PET-OMat-S (machine-learned potential) gives Nb3TaAs2P2 [Cm, no. 8] a cell volume V of 271.3 Å³ and a number of formula units Z of 2. PET-OMat-S (machine-learned potential) gives Al2In3NSb4 [R3m, no. 160] a unit cell volume (hexagonal axes) of 892.0 Å³ and a number of atoms in the cell of 30. DFT-r2SCAN gives Bi(CO3)(OH) [Pna2_1, no. 33] a unit cell volume (Z = 4) of 382.5 Å³. DFT-r2SCAN gives RuNi2Ca4C5 [C2/m, no. 12] a unit cell volume (24 atoms) of 385.2 Å³ and a volume per atom of 16.05 Å³.